Computed values

Task: estimate the r2SCAN+rVV10 result for LiPtSb (F4̄3m).
Answer: formation energy -0.62 eV per atom